| Compound | Symmetry | Case | Functional | Remark | net spin magnetic moment per cell [μ_B] | Maximum local spin moment [μ_B] |
|---|---|---|---|---|---|---|
| monoclinic TaLaBa2O6 | #12 | In dopant on a Ta site (In(Ta)), sublattice concentration 1/4 | r²SCAN+D3(BJ) | - | 2 | 0.248 |
| tetragonal PtTiSr2O6 | #87 | Bi dopant on a Pt site (Bi(Pt)), sublattice concentration 1/4 | r²SCAN+D3(BJ) | doubtful | 0.111 | 0.019 |